DFT results

At the HSE06+SOC level, free holes in As4 Be1 Cd1 Si2 in No. 82 shows a maximum S²σ/τ at 300 K for abs(S) ≥ 100 μV/K of 7.8 ×10¹⁰ W/(m K² s) and a maximum S²σ/τ at 600 K for abs(S) ≥ 100 μV/K of 40 ×10¹⁰ W/(m K² s).

According to r2SCAN+SOC, free holes in Ga1 In1 Mg1 Se4 in No. 82 has a (PF/τ)_max (300 K) of 12 ×10¹⁰ W/(m K² s), a (PF/τ)_max (600 K) of 30 ×10¹⁰ W/(m K² s) and a (PF/τ)_max (900 K) of 41 ×10¹⁰ W/(m K² s).

According to HSE06+SOC, free holes in Ag1 In5 Te8 in No. 111 has a maximum S²σ/τ at 300 K for abs(S) ≥ 100 μV/K of 14 ×10¹⁰ W/(m K² s).

According to HSE06+SOC, mobile electrons in Al1 Ba1 F1 Ge1 in No. 129 has a (PF/τ)_max (300 K) of 1.5 ×10¹⁰ W/(m K² s), a (PF/τ)_max (600 K) of 6.0 ×10¹⁰ W/(m K² s) and a (PF/τ)_max (900 K) of 13 ×10¹⁰ W/(m K² s).

At the HSE06+SOC level, free holes in ordered Sr0.5Ca0.5Te in No. 166 shows a (PF/τ)_max (300 K) of 5.2 ×10¹⁰ W/(m K² s), a (PF/τ)_max (600 K) of 14 ×10¹⁰ W/(m K² s) and a (PF/τ)_max (900 K) of 24 ×10¹⁰ W/(m K² s).

At the HSE06+SOC level, free holes in Au2 Ba4 O8 Sr1 in No. 139 shows a (PF/τ)_max (300 K) of 10 ×10¹⁰ W/(m K² s), a (PF/τ)_max (600 K) of 23 ×10¹⁰ W/(m K² s) and a (PF/τ)_max (900 K) of 29 ×10¹⁰ W/(m K² s).